formula	symmetry	theory	result
RbClF6	R-3, rhombohedral	r2SCAN+rVV10	unit-cell volume (hexagonal axes) 348.7 Å³; number of formula units Z 3
magnesium germanium nitride	R3m, rhombohedral	PET-MAD-S 1.6 (machine-learned potential)	unit cell volume (hexagonal axes) 143.3 Å³; number of formula units Z 3; volume per atom 11.94 Å³
ε-titanium hydride	I4/mmm, tetragonal	PET-OMAD-S (machine-learned potential)	unit-cell volume 41.74 Å³; number of atoms in the cell 6
NbBi2Sb	Pccm, orthorhombic	r2SCAN+rVV10	volume of the conventional unit cell 850.2 Å³; number of formula units Z 8
FeNi6As	P4/mmm	r2SCAN meta-GGA	volume of the unit cell 88.64 Å³; number of atoms in the cell 8; volume per atom 11.08 Å³
K2W3S4	Pm-3m	r2SCAN meta-GGA	conventional cell volume 397.6 Å³; number of atoms in the cell 18; volume per atom 22.09 Å³
Ta2VNbC2	P3m1, trigonal	r2SCAN meta-GGA	unit cell volume 79.04 Å³; number of atoms in the cell 6
Pd12Au3In	P4/mmm	r2SCAN meta-GGA	conventional cell volume (Z = 1) 250.2 Å³; volume per atom 15.64 Å³
Sm3AgN	Pm-3m, cubic	r2SCAN meta-GGA	unit cell volume (5 atoms) 118.0 Å³
Ti12Pt2Au4C9	P-3m1	r2SCAN meta-GGA	cell volume 337.5 Å³; number of formula units Z 1
Ca2NH	P-3m1	r2SCAN meta-GGA	unit-cell volume 64.84 Å³; number of atoms in the cell 4
GaAl3P2Sb2	Cm, monoclinic	r2SCAN meta-GGA	unit cell volume (16 atoms) 393.9 Å³
TlSe-type InGaTe2	I4/mcm, tetragonal	PET-MAD-S 1.6 (machine-learned potential)	unit cell volume 493.3 Å³; number of atoms in the cell 16; volume per atom 30.83 Å³
Ba2AcBiO6	R-3	r2SCAN meta-GGA	unit cell volume (hexagonal axes) 531.0 Å³; number of formula units Z 3; volume per atom 17.70 Å³
NiAs-type scandium monotelluride	P63/mmc, hexagonal	DFT (PBE)	volume of the conventional unit cell (4 atoms) 102.9 Å³
tetragonal tungsten trioxide	P4/nmm, tetragonal	WC	unit-cell volume 111.4 Å³; number of formula units Z 2
KHf2Ti2N5	C2/m, monoclinic	DFT (PBEsol)	unit cell volume (20 atoms) 228.0 Å³
Cu2MoSe4	I-42m, tetragonal	rev-vdW-DF2	cell volume 326.5 Å³; number of atoms in the cell 14
strontium subnitride	P-3m1, trigonal	r2SCAN+rVV10	volume of the conventional unit cell (Z = 1) 88.08 Å³
RbCd3ZnPAs2	Pmm2	r2SCAN meta-GGA	unit cell volume (8 atoms) 203.3 Å³
CsCl-type thallium iodide	-	DFT (PBEsol)	conventional cell volume 70.82 Å³; number of atoms in the cell 2; volume per atom 35.41 Å³
cesium iodide	P63/mmc, hexagonal	MS0	cell volume (Z = 2) 297.2 Å³; volume per atom 74.29 Å³
V2CuSn	P4mm, tetragonal	r2SCAN meta-GGA	volume of the unit cell 122.6 Å³; number of formula units Z 2
CdLaYAl	F-43m, cubic	PET-MAD-S 1.6 (machine-learned potential)	volume of the unit cell (Z = 4) 430.1 Å³
indium niobate	P21212, orthorhombic	DFT-LDA	conventional cell volume 143.2 Å³; number of atoms in the cell 12; volume per atom 11.94 Å³
alpha-P4S3	Pnma	r2SCAN meta-GGA	volume of the conventional unit cell (Z = 8) 1518 Å³
Mo3Ru3AgAl	Pmm2, orthorhombic	DFT (PBEsol)	cell volume V 117.2 Å³; number of atoms in the cell 8
Cs3ReO5	Cmcm	r2SCAN meta-GGA	unit-cell volume (Z = 4) 779.8 Å³
Ca2Zn2Ga	C2/m, monoclinic	r2SCAN meta-GGA	conventional cell volume (20 atoms) 458.4 Å³
LaLuP2	P4/mmm, tetragonal	HSE12s	cell volume V (Z = 1) 99.03 Å³
potassium bifluoride	R-3m, rhombohedral	r2SCAN+D4	unit cell volume (hexagonal axes, Z = 3) 202.6 Å³
Sr2BN2F	Pnma, orthorhombic	r2SCAN meta-GGA	conventional cell volume 397.7 Å³; number of atoms in the cell 24; volume per atom 16.57 Å³